Compound  Symmetry  Functional  Remark  Energy of mixing from Lu3In5 and Hf3In5 in the Cmmm structure [meV/atom]
Lu2HfIn5  Cmmm  r²SCAN+SOC  doubtful: it includes the strain energy of another functional's geometry  17.05